Computed values

According to PBE, La2I3 (space group R-3m) has a volume of the unit cell (hexagonal axes, 15 atoms) of 612.9 Å³.

At the LDA level, rhombohedral InBAs2 (space group R3m, rhombohedral) shows a volume of the unit cell (hexagonal axes) of 243.9 Å³ and a number of formula units Z of 3.

At the r²SCAN level, rhombohedral K2Pd3HfSe6 (space group R-3m, rhombohedral) shows a volume of the unit cell (hexagonal axes, 36 atoms) of 927.0 Å³.

According to r2SCAN+rVV10, tetragonal Cs2TeO2F4 (space group I4/mmm, tetragonal) has a volume of the unit cell of 374.6 Å³ and a number of atoms in the cell of 18.

At the r²SCAN level, orthorhombic RbCuSe2 (space group Cmcm, orthorhombic) shows a volume of the unit cell of 578.2 Å³ and a number of formula units Z of 4.

According to rVV10, LaPtAlSi2 (space group I4mm) has a volume of the unit cell of 196.7 Å³ and a number of formula units Z of 2.

According to PBEsol, monoclinic HfZr2TiS2O6 (space group C2, monoclinic) has a volume of the unit cell of 391.9 Å³, a number of formula units Z of 2 and a volume per atom of 16.33 Å³.

At the PBEsol level, rhombohedral Hf2AlC (space group R3m, rhombohedral) shows a volume of the unit cell (hexagonal axes) of 195.4 Å³ and a number of formula units Z of 3.

At the PET-OMAD-S (machine-learned potential) level, GaAlP2 (space group P-4m2) shows a volume of the unit cell of 81.17 Å³, a number of formula units Z of 1 and a volume per atom of 20.29 Å³.

At the HSE06+D3(BJ) level, rhombohedral As2S2Se (space group R3m, rhombohedral) shows a volume of the unit cell (hexagonal axes) of 298.4 Å³, a number of formula units Z of 3 and a volume per atom of 19.89 Å³.

According to r²SCAN, GaScAlN2P (space group Cm) has a volume of the unit cell (Z = 4) of 361.4 Å³.

At the r2SCAN+rVV10 level, monoclinic C10H12AgAsF6N4 (space group C2/c, monoclinic) shows a volume of the unit cell (Z = 4) of 1341 Å³.